Computed values

DFT-r2SCAN gives YC (yttrium monocarbide) [C2/m] a phonon-limited resistivity at 300 K along the best direction of 45.70 μΩ cm.